We ran HSE06 on a defect pair of the H interstitial and the H interstitial in zircon-type ZrSiO4 and found that its metastable (2-/1-) thermodynamic transition level above the valence band edge is 5.05 eV and its metastable (2-/1-) thermodynamic transition level below the conduction band edge is 1.40 eV.

We ran HSE06 on a defect pair of a N dopant on an O site and a C dopant on an Al site in α-Al2O3 (R-3c, No. 167) (remark: C_Al–N_O(-6) can rearrange into a lower defect; C_Al–N_O(-6) has rearranged away from the named sites; some electrons of C_Al–N_O(-6) may be the host's own; C_Al–N_O(-6) may not be converged; the host may rearrange around C_Al–N_O(-6)) and found that its metastable (6-/5-) thermodynamic transition level above the valence band edge is 7.58 eV and its metastable (6-/5-) thermodynamic transition level below the conduction band edge is 0.52 eV.

We ran PBE0 on Ge on Y's site next to a vacancy of O in cubic Y2O3 (Ia-3) and found that its metastable (0/1+) thermodynamic transition level above the valence band edge is 4.70 eV and its metastable (1-/0) thermodynamic transition level above the valence band edge is 4.70 eV.

When Sr on Hf's site next to Ta on Hf's site in HfO2 (Pca21) is calculated with HSE06 (remark: the host may rearrange around Sr_Hf–Ta_Hf(+1)), the metastable (0/1+) thermodynamic transition level above the valence band edge is 1.20 eV and the metastable (0/1+) thermodynamic transition level below the conduction band edge is 4.89 eV.